| formula | symmetry | theory | conventional cell volume (14 atoms) [Å³] | volume per atom [Å³] |
|---|---|---|---|---|
| CaN6 | P21/m, monoclinic | HSEsol+SOC | 179.7 | 12.84 |